Calculated properties

Task: estimate the r2SCAN result for the Ca3Rh4Al12(10-10) surface (space group P63/mmc) (top layer 4 Al, then Ca).
Answer: work function φ 3.9 eV

Q: What does r2SCAN give for Y2Zr3Ru2 (space group C2/c) (spin-orbit: if heavy)?
A: The r2SCAN electron-phonon resistivity at room temperature in the lowest-resistivity direction, including any SOC correction is 182.71 uOhm cm, the ratio of worst-direction to best-direction resistivity in r2SCAN, after any SOC correction is 1.63, the Ziman resistivity ρe-ph at T = 77 K (r²SCAN plus SOC correction, if any) is 48.34 uOhm cm, the temperature coefficient of the phonon-limited resistivity at room temperature (r2SCAN, with any spin-orbit correction) is 0.347 % per K, the Drude relaxation time at room temperature (r2SCAN, with any spin-orbit correction) is 4.2 fs and the r2SCAN plasma energy including any spin-orbit correction is 2.19 eV.